Calculations on berthierite (FeSb2S4) with r2SCAN yield a unit cell volume of 570.1 Å³ and a number of formula units Z of 4. With SevenNet-l3i5 (machine-learned potential), we obtain for LaFePtB2 (space group F222) a unit cell volume (20 atoms) of 307.3 Å³. Calculations on orthorhombic NaLiAl3SbTe4 (space group Amm2) with r2SCAN+rVV10 yield a unit cell volume (Z = 2) of 601.0 Å³. With PBEsol, we obtain for orthorhombic SnCrO4 (space group Cmmm) a unit cell volume of 129.8 Å³, a number of formula units Z of 2 and a volume per atom of 10.82 Å³. With r2SCAN, we obtain for tetragonal BaPbCu4O4 (space group I-4m2) a unit cell volume (Z = 2) of 315.4 Å³. Calculations on rhombohedral Bi2Ge3Se6 (space group R3m) with r2SCAN+rVV10 yield a unit cell volume (hexagonal axes) of 847.4 Å³ and a number of formula units Z of 3. Calculations on ZrO2 (space group P42/nmc) with PBE yield a unit cell volume of 69.20 Å³, a number of formula units Z of 2 and a volume per atom of 11.53 Å³. Calculations on BaMg (space group Cmcm) with PBE yield a unit cell volume of 346.7 Å³ and a number of atoms in the cell of 8. Calculations on monoclinic MgZr4N6 (space group C2/c) with r2SCAN yield a unit cell volume (44 atoms) of 565.0 Å³ and a volume per atom of 12.84 Å³. With PET-MAD-S 1.6 (machine-learned potential), we obtain for monoclinic TaVO5 (space group P2_1/m) a unit cell volume of 180.5 Å³ and a number of atoms in the cell of 14. With r2SCAN, we obtain for Pb2BiI (space group R-3m) a unit cell volume (hexagonal axes, 12 atoms) of 452.3 Å³ and a volume per atom of 37.69 Å³. With r2SCAN, we obtain for rhombohedral InGaP2 (space group R3m) a unit cell volume (hexagonal axes, 24 atoms) of 551.4 Å³. With r2SCAN, we obtain for rhombohedral Rb3Ag3P2 (space group R-3m) a unit cell volume (hexagonal axes) of 690.2 Å³ and a number of atoms in the cell of 24. With MACE-MPA-0 (machine-learned potential), we obtain for LaPt2Sn2 (space group I4/mmm) a unit cell volume (10 atoms) of 234.5 Å³. With r2SCAN+rVV10, we obtain for tetragonal TlAgS (space group P4/nmm) a unit cell volume (6 atoms) of 138.7 Å³. With optB88-vdW, we obtain for trigonal InGaSe2 (space group P-3m1) a unit cell volume of 227.0 Å³, a number of atoms in the cell of 8 and a volume per atom of 28.37 Å³. Calculations on orthorhombic Sr3PdAg2 (space group Pnma) with r2SCAN yield a unit cell volume (Z = 4) of 743.0 Å³. With PBEsol, we obtain for monoclinic Ti8Co4SnSb3 (space group Cm) a unit cell volume of 529.6 Å³, a number of atoms in the cell of 32 and a volume per atom of 16.55 Å³. Calculations on cubic BZO (space group Pm-3m) with LDA yield a unit cell volume of 71.64 Å³ and a number of formula units Z of 1. Calculations on trigonal GaAl5N6 (space group P3m1) with PBEsol yield a unit cell volume (Z = 1) of 127.6 Å³ and a volume per atom of 10.63 Å³. With LDA, we obtain for face-centered cubic aluminium a unit cell volume (4 atoms) of 63.16 Å³. With r2SCAN, we obtain for monoclinic Sc5O7 (space group C2/m) a unit cell volume of 294.7 Å³ and a number of atoms in the cell of 24. With PBEsol, we obtain for tetragonal Pb2BiVO6 (space group P4/mmm) (remark: not the ground state) a unit cell volume of 140.4 Å³ and a number of atoms in the cell of 10. Calculations on monoclinic NaLiCo2O4 (space group C2/m) with PBE yield a unit cell volume of 143.8 Å³ and a number of formula units Z of 2. With HSE06, we obtain for triclinic V2WSiGe5 (space group P1) a unit cell volume of 127.5 Å³ and a number of formula units Z of 1. Calculations on La2CuAlO6 (space group Pmna) with r2SCAN yield a unit cell volume of 224.4 Å³ and a number of formula units Z of 2. Calculations on SrLa2Cu2O6 (space group I4/mmm) with PBEsol yield a unit cell volume (22 atoms) of 287.8 Å³ and a volume per atom of 13.08 Å³. With PBEsol, we obtain for tetragonal MgZrZn6 (space group P4/mmm) a unit cell volume of 126.3 Å³, a number of formula units Z of 1 and a volume per atom of 15.79 Å³. Calculations on L12 Mn3Rh (space group Pm-3m) with r2SCAN yield a unit cell volume of 56.20 Å³, a number of formula units Z of 1 and a volume per atom of 14.05 Å³. Calculations on GeNCl (space group R3m) with r2SCAN+rVV10 yield a unit cell volume (hexagonal axes) of 143.8 Å³ and a number of formula units Z of 3. With r2SCAN, we obtain for monoclinic V14OsSb (space group C2/m) a unit cell volume of 439.7 Å³, a number of atoms in the cell of 32 and a volume per atom of 13.74 Å³. Calculations on triclinic NiFe4Ti3O12 (space group P1) with r2SCAN+U yield a unit cell volume (20 atoms) of 206.8 Å³.